Calculated properties

formula; symmetry; functional; result; measured
TaV2B6; P6/mmm; r²SCAN; "shear elastic modulus 238 GPa; E-modulus 565 GPa; Poisson ratio (ν) 0.19; density ρ 7.75 g cm⁻³; bulk modulus of elasticity 298 GPa; universal elastic anisotropy index 0.13"; -
BaPdZn3; Cmcm; r²SCAN; "shear elastic modulus 24.3 GPa; E-modulus 63.0 GPa; Poisson ratio (ν) 0.30; density ρ 6.94 g cm⁻³; bulk modulus of elasticity 51.8 GPa; universal elastic anisotropy index 0.39"; -
Bi₆Po₂Te₄Se₃; P-3m1, No. 164; r2SCAN+D4; "shear elastic modulus 18 GPa; E-modulus 44 GPa"; -
Ti3In; I4/mmm; r²SCAN; "shear elastic modulus 59 GPa; E-modulus 148 GPa"; -
TbCo4B4; P42/nmc; r²SCAN; "shear elastic modulus 117 GPa; E-modulus 301 GPa; Poisson ratio (ν) 0.29; density ρ 8.40 g cm⁻³; bulk modulus of elasticity 236 GPa; universal elastic anisotropy index 0.67"; -
LaYIn2; Fm-3m; r²SCAN; "shear elastic modulus 25.1 GPa; E-modulus 65.5 GPa; Poisson ratio (ν) 0.31; density ρ 6.61 g cm⁻³; bulk modulus of elasticity 56.2 GPa; universal elastic anisotropy index 3.6"; -
Al₃AuBa; Cmcm, No. 63; r²SCAN; "shear elastic modulus 36.2 GPa; E-modulus 91.6 GPa; Poisson ratio (ν) 0.27; density ρ 6.03 g cm⁻³; bulk modulus of elasticity 65.1 GPa; universal elastic anisotropy index 0.94"; -
MoLaN₂; P4/mmm, No. 123; r²SCAN; "shear elastic modulus 119 GPa; E-modulus 296 GPa; Poisson ratio (ν) 0.24; density ρ 7.58 g cm⁻³; bulk modulus of elasticity 170 GPa; universal elastic anisotropy index 0.92"; -
Ta₄SiC₂; Cmcm, No. 63; r²SCAN; "shear elastic modulus 126 GPa; E-modulus 326 GPa; Poisson ratio (ν) 0.29; density ρ 13.7 g cm⁻³; bulk modulus of elasticity 264 GPa; universal elastic anisotropy index 0.62"; -
ZnPd₇P₂; I4/mmm, No. 139; r²SCAN; "shear elastic modulus 52 GPa; E-modulus 143 GPa"; -
Sr2Au6Ge3; P-62m; r²SCAN; "shear elastic modulus 16.2 GPa; E-modulus 45.2 GPa; Poisson ratio (ν) 0.40; density ρ 10.9 g cm⁻³; bulk modulus of elasticity 73.1 GPa"; -
Zn₄Sr₃Si₂; C2/m, No. 12; r²SCAN; "shear elastic modulus 29.8 GPa; E-modulus 74.1 GPa; Poisson ratio (ν) 0.24; density ρ 4.42 g cm⁻³; bulk modulus of elasticity 45.0 GPa; universal elastic anisotropy index 1.5"; -
Mo₂HgTe₄; P-3m1, No. 164; r2SCAN+rVV10; "shear elastic modulus 23 GPa; E-modulus 57 GPa"; -
Y₄SbAs₂P; P2/m, No. 10; r2SCAN+rVV10; "shear elastic modulus 54.0 GPa; E-modulus 132 GPa; Poisson ratio (ν) 0.22; density ρ 5.41 g cm⁻³; bulk modulus of elasticity 80.0 GPa; universal elastic anisotropy index 0.63"; -
Co₇W; P-6m2, No. 187; r²SCAN; shear elastic modulus 95 GPa; -
C₁₄H₁₂N₄O₃; P-1, No. 2; r2SCAN+rVV10; "shear elastic modulus 4.8 GPa; E-modulus 13.0 GPa; Poisson ratio (ν) 0.35; density ρ 1.57 g cm⁻³; bulk modulus of elasticity 13.8 GPa; universal elastic anisotropy index 5.5"; -
BePdCo; I4mm, No. 107; r²SCAN; "shear elastic modulus 89 GPa; E-modulus 228 GPa"; -
IrTiYO₆; C2/c, No. 15; r²SCAN; "shear elastic modulus 63.9 GPa; E-modulus 170 GPa; Poisson ratio (ν) 0.33; density ρ 6.39 g cm⁻³; bulk modulus of elasticity 162 GPa; universal elastic anisotropy index 0.76"; -
AlNi₃CaB; P6/mmm, No. 191; r²SCAN; "shear elastic modulus 65.9 GPa; E-modulus 170 GPa; Poisson ratio (ν) 0.29; density ρ 5.43 g cm⁻³; bulk modulus of elasticity 135 GPa; universal elastic anisotropy index 0.47"; -
YAgS₂O₈; P2₁/m, No. 11; r²SCAN; "shear elastic modulus 14.3 GPa; E-modulus 39.0 GPa; Poisson ratio (ν) 0.36; density ρ 4.04 g cm⁻³; bulk modulus of elasticity 39.1 GPa; universal elastic anisotropy index 5.6"; -
Sr2Au4GaGe3; P-4m2; r²SCAN; "shear elastic modulus 28.5 GPa; E-modulus 76.4 GPa; Poisson ratio (ν) 0.34; density ρ 9.71 g cm⁻³; bulk modulus of elasticity 79.8 GPa; universal elastic anisotropy index 0.40"; -
Ge4Te3Se; R3m; r2SCAN+rVV10; "shear elastic modulus 26.4 GPa; E-modulus 64.2 GPa; Poisson ratio (ν) 0.22; density ρ 5.92 g cm⁻³; bulk modulus of elasticity 34.2 GPa; universal elastic anisotropy index 3.1"; -
Y2AuSi3; Fmmm; r²SCAN; "shear elastic modulus 66.2 GPa; E-modulus 165 GPa; Poisson ratio (ν) 0.25; density ρ 6.41 g cm⁻³; bulk modulus of elasticity 104 GPa; universal elastic anisotropy index 0.23"; -
HfBiGe₂O₈; I-4m2, No. 119; r²SCAN; "shear elastic modulus 74.8 GPa; E-modulus 197 GPa; Poisson ratio (ν) 0.32; density ρ 7.39 g cm⁻³; bulk modulus of elasticity 178 GPa; universal elastic anisotropy index 1.4"; -
Mn₉Zr₂Hf; P3m1, No. 156; r²SCAN; "shear elastic modulus 74 GPa; E-modulus 169 GPa"; -
Al₃CuSiAs₄Te; P1, No. 1; r²SCAN; "shear elastic modulus 42 GPa; E-modulus 105 GPa"; -
Ti₅ZnN₆; C2/m, No. 12; r²SCAN; "shear elastic modulus 178 GPa; E-modulus 441 GPa"; -
GaMnNi₂; I4/mmm, No. 139; r²SCAN; "shear elastic modulus 69.3 GPa; E-modulus 183 GPa; Poisson ratio (ν) 0.32; density ρ 8.38 g cm⁻³; bulk modulus of elasticity 165 GPa; universal elastic anisotropy index 3.6"; GaMnNi2 (L2_1, Fm-3m): density = 8.14 g/cm³ (powder, 295 K, X-ray density from cell with a = 5.825 A, X-ray diffraction), bulk modulus = 146 GPa
TaInMg₂O₆; R3, No. 146; r²SCAN; "shear elastic modulus 86.4 GPa; E-modulus 222 GPa; Poisson ratio (ν) 0.28; density ρ 6.53 g cm⁻³; bulk modulus of elasticity 169 GPa; universal elastic anisotropy index 0.10"; -
CuIrMg₃; Cmcm, No. 63; r²SCAN; "shear elastic modulus 33.9 GPa; E-modulus 88.6 GPa; Poisson ratio (ν) 0.31; density ρ 6.73 g cm⁻³; bulk modulus of elasticity 71.4 GPa; universal elastic anisotropy index 6.2"; -
Al₈Cr₄Th; I4/mmm, No. 139; r²SCAN; "shear elastic modulus 84.7 GPa; E-modulus 198 GPa; Poisson ratio (ν) 0.17; density ρ 5.08 g cm⁻³; bulk modulus of elasticity 98.2 GPa; universal elastic anisotropy index 0.08"; -
CrK₂H₂F₈; P2₁/c, No. 14; r2SCAN+U; "shear elastic modulus 12.2 GPa; E-modulus 30.3 GPa; Poisson ratio (ν) 0.24; density ρ 2.68 g cm⁻³; bulk modulus of elasticity 18.4 GPa; universal elastic anisotropy index 0.64"; -